{"formula": "Ti2Mn3Al", "sg": "P63/mmc", "case": "double counting: fixed, bands: pbesol, kelvin: 600", "xc": "PBEsol+DMFT at 600 K with a fixed double counting, paramagnetic", "paramagnetic DMFT band gap [eV]": 0.0, "DMFT mass enhancement": 1.90, "electronic specific heat coefficient γ per formula unit from dynamical mean-field theory [mJ/(mol K²)]": 25.2, "largest long-time local moment (z component, paramagnetic DMFT) [μB]": 0.90, "maximum root-mean-square z component of the instantaneous local moment in DMFT [μB]": 2.31}